Q: What does PBE give for ErS in Fm-3m (remark: not the ground state)?
A: The volume of the conventional unit cell (8 atoms) is 172.8 Å³.

Task: estimate the PBE result for LiC in Immm.
Answer: volume of the conventional unit cell 95.43 Å³ and number of formula units Z 4